Computed values

| Compound | Space group | Theory | Remark | CBM effective mass [m₀] |
|---|---|---|---|---|
| AlMgCsH6 | No. 74 | r2SCAN | - | 0.73 |
| TaTi2K3O8 | No. 164 | r2SCAN | - | 1.30 |
| Sn2ZnMgSe3Te | No. 8 | r2SCAN | doubtful | 0.22 |
| Pd3CeK2S6 | No. 69 | r2SCAN+rVV10 | - | 10.00 |
| Tl2F3 | No. 12 | r2SCAN | - | 0.76 |
| lithium ditungstate (Li2W2O7) | No. 2 | r2SCAN | - | 8.60 |
| V9Te8 | No. 1 | r2SCAN | - | 13.00 |
| TlIF4 | No. 15 | r2SCAN | - | 1.10 |